Simulation summary

When C10H18O7 [P21] is calculated with r2SCAN+rVV10, the mean Bader atomic volume of carbon is 6.9 Å^3, the mean Bader atomic volume of hydrogen is 5.6 Å^3 and the mean Bader atomic volume of oxygen is 14.9 Å^3.

When RbGdMgSe3 [Cmcm] is calculated with r2SCAN+rVV10, the ΔH_f is -1.79 eV per atom.

When Tl2NiSnO6 [C2] is calculated with r2SCAN+U shifted to the HSE06 gap, the theoretical absorption onset energy minus bandgap is 0.65 eV, the direct absorption edge (α = 10 μm⁻¹) is 2.74 eV, the α_dir(589 nm) is 3.6 per μm and the ideal solar cell efficiency for a 0.5 μm thick absorber with direct absorption only is 18.6 %.

We ran r2SCAN + SOC on Ga₃CrV₁₂ [Pmmm] and found that its magnetic polarization J (spin only) is 0.22 T.

We ran r2SCAN meta-GGA on Pt₁₂CaB₆ [R3̄m] and found that its color coordinate L* is 77, its CIE a* is 0.00, its color parameter b* is 3 and its metric chroma C*_ab is 3.

We ran r2SCAN+rVV10 on PbCaRb₂Sb₂ [Ibam] and found that its 4p-projected electron count per Rb site in the occupied bands is 6.0, its occupied Rb 4p band center relative to the valence band maximum is -12.69 eV, its 6s-projected electron count per Pb site in the occupied bands is 1.9, its occupied Pb 6s band center relative to the valence band maximum is -8.25 eV, its 6p-projected electron count per Pb site in the occupied bands is 2.2 and its 5s-projected electron count per Sb site in the occupied bands is 1.7.

We ran r2SCAN meta-GGA on GaNiSb [R3̄m] and found that its ΔH_f is -0.19 eV per atom.

When SnNa₆O₅ [I4mm] is calculated with r2SCAN meta-GGA, the 5s-projected electron count per Sn site in the occupied bands is 0.7, the occupied Sn 5s band center relative to the valence band maximum is -5.39 eV, the 5p-projected electron count per Sn site in the occupied bands is 1.0, the occupied Sn 5p band center relative to the valence band maximum is -2.82 eV, the 2p-projected electron count per O site in the occupied bands is 5.3 and the occupied O 2p band center relative to the valence band maximum is -1.33 eV.

When Sb₄Te₃ [R3̄m] is calculated with r2SCAN+rVV10, the average on-site harmonic force constant for antimony is 77 N/m and the average on-site harmonic force constant for tellurium is 64 N/m.

We ran r2SCAN meta-GGA on GaNi₆Nb [P6̄m2] and found that its N_4d(E_F) of Nb in states/(eV·Nb atom) is 0.63, its N_3d(E_F) of Ni in states/(eV·Ni atom) is 0.37, its N_4s(E_F) of Ga in states/(eV·Ga atom) is 0.016 and its N_4p(E_F) of Ga in states/(eV·Ga atom) is 0.23.

When MgCdZn2Te4 [P-42m] is calculated with DFT (PBEsol) (remark: doubtful: two programs disagree under PBEsol), the direction-averaged n(0) is 2.836.

We ran r2SCAN meta-GGA on CdHg₄Sc₃ [R3̄m] and found that its cadmium electric field gradient (V_zz) is 5.99 ×10²¹ V/m² and its electric field gradient asymmetry η at the cadmium nucleus is 0.00.

When Na₃H₂At [I4/mmm] is calculated with r2SCAN meta-GGA, the hydrogen electric field gradient (V_zz) is -0.02 ×10²¹ V/m², the electric field gradient asymmetry η at the hydrogen nucleus is 0.06, the unsigned quadrupole coupling constant (QCC) of H is 0.0014 MHz, the frequency of the uppermost H NQR line is 0.001 MHz, the astatine electric field gradient (V_zz) is -7.70 ×10²¹ V/m² and the electric field gradient asymmetry η at the astatine nucleus is 0.01.

When A15 niobium-tin is calculated with r2SCAN meta-GGA, the bandwidth of hyperbolic dispersion is 0.00 eV, the chroma in the L*a*b* color space is 3, the CIE L* is 79, the red–green coordinate a* is 3, the colour coordinate b* is 1 and the smallest principal plasma frequency ħω_p is 3.61 eV.

When TaTiB₄ [P6/mmm] is calculated with r2SCAN meta-GGA, the titanium electric field gradient (V_zz) is 2.30 ×10²¹ V/m², the electric field gradient asymmetry η at the titanium nucleus is 0.00, the unsigned quadrupole coupling constant (QCC) of Ti is 13.7 MHz, the frequency of the uppermost Ti NQR line is 2.94 MHz, the tantalum electric field gradient (V_zz) is 8.38 ×10²¹ V/m² and the electric field gradient asymmetry η at the tantalum nucleus is 0.00.

We ran r2SCAN+rVV10 on CuLiNi₄ [P2/m] and found that its theoretical bandgap energy is 0.00 eV.

We ran r2SCAN+rVV10 on BaSb₂Te₄ [Cmcm] and found that its band gap pressure coefficient is -62.7 meV/GPa, its theoretical hydrostatic deformation potential of the gap (dE_g/dlnV) is 2.58 eV, its theoretical hydrostatic deformation potential of the lowest direct gap (dE/d ln V) is 2.58 eV and its bulk modulus (K) is 41.2 GPa.

When Sn₂PaNa₃S₆ [C2/m] is calculated with r2SCAN + SOC, the r²SCAN bandgap including SOC is 1.06 eV.

We ran r2SCAN meta-GGA on Mn₃Ta₂Ti₃ [Immm] and found that its shortest Ti–Mn distance is 2.60 Å and its shortest Ta–Ta distance is 2.72 Å.

We ran r2SCAN meta-GGA on Cu2GaAlSe4 [I-42m] (at 600 K) and found that its a-axis lattice thermal conductivity of a single 100 nm grain is 2.0 W/(m K), its single-grain lattice thermal conductivity κ_l (b axis, 100 nm grain) is 2.0 W/(m K) and its c-axis lattice thermal conductivity of a single 100 nm grain is 1.4 W/(m K).

We ran r2SCAN meta-GGA on Pa2O2Se [P-3m1] and found that its unscreened Drude ħω_p is 1.84 eV, its energy of the lowest-lying plasmon is 10.66 eV, its LSPR quality factor −ε′/ε″ (λ = 633 nm) is 0.37, its solar-weighted absorptance of an optically thick sample is 52 %, its visible light transmittance of a 10 nm film is 51 % and its avg. Im ε_inter for λ from 800 to 2500 nm is 26.

We ran HSE06 hybrid DFT on the RhMnAs (112̄0) surface [P6₃mc] (6.0 Å thick film) and found that its theoretical bandgap energy is 0.00 eV.

We ran r2SCAN meta-GGA on CaMgZn10 [Pmmm] and found that its plasma frequency ω_p is 5.81 eV, its rms Fermi velocity ⟨v_F²⟩^(1/2) is 8.88 ×10⁵ m/s, its ρ_0 × λ is 14.0 ×10⁻¹⁶ Ω m², its minimum unscreened plasma frequency is 5.27 eV, its largest principal value of ω_p is 6.59 eV and its ρ × λ (best axis) is 12.1 ×10⁻¹⁶ Ω m².

When a neutral O-site vacancy in triple perovskite barium nickel niobate (Wyckoff 6i, x = 0.17, y = 0.83, z = 0.67, oxygen-rich growth) is calculated with r2SCAN+U, the variation of the total magnetic moment is 0.0 μ_B.